First-principles data

We ran r2SCAN+rVV10 on AlSn4S6 [Cc] and found that its electric field gradient (EFG) Vzz at aluminum nuclei is 1.08 ×10²¹ V/m², its electric field gradient asymmetry η at the aluminum nucleus is 0.45, its size of the Al NMR quadrupolar coupling CQ is 3.81 MHz and its Al NQR frequency ν_NQR (highest line) is 1.10 MHz.
When SrIn [Cmcm] is calculated with r²SCAN, the electric field gradient (EFG) Vzz at strontium nuclei is 2.07 ×10²¹ V/m², the electric field gradient asymmetry η at the strontium nucleus is 0.13, the size of the Sr NMR quadrupolar coupling CQ is 15.3 MHz, the Sr NQR frequency ν_NQR (highest line) is 2.54 MHz, the electric field gradient (EFG) Vzz at indium nuclei is 10.8 ×10²¹ V/m² and the electric field gradient asymmetry η at the indium nucleus is 0.34.